DFT results

r2SCAN predicts that orthorhombic Sb₂O₅C [Fdd2] has a density of 4.34 g/cm³, an energy above competing phases of 82 meV/atom and a cohesive energy of 4.67 eV/atom. r2SCAN predicts that trigonal Y₃S₂ [P3̄m1] has a density of 4.55 g/cm³, an energy above competing phases of 33 meV/atom and a states at Fermi level of 0.58 per eV per atom. r2SCAN predicts that rhombohedral CsHBr₂ [R3̄m] has a density of 3.50 g/cm³, an energy above competing phases of 55 meV/atom and a cohesive energy of 2.56 eV/atom. r2SCAN predicts that tetragonal CuCsF₄ [I4/mcm] has a density of 3.84 g/cm³, an energy above competing phases of 62 meV/atom and a cohesive energy of 3.49 eV/atom. r2SCAN+rVV10 gives monoclinic Pb₂CO₃F₂ [Cm] a density of 7.42 g/cm³, an energy above competing phases of 52 meV/atom and a cohesive energy of 4.91 eV/atom. r2SCAN predicts that triclinic EuB₂OF₆ [P1] has a density of 4.51 g/cm³, an energy above competing phases of 37 meV/atom and a cohesive energy of 5.59 eV/atom. optB86b-vdW gives monoclinic Si₄HBr [P2/m] a density of 2.44 g/cm³ and an energy above competing phases of 36 meV/atom. r2SCAN+rVV10 predicts that RbTiI3 [P63/mmc] has a density of 4.52 g/cm³, an energy above competing phases of -4 meV/atom and a cohesive energy of 3.26 eV/atom.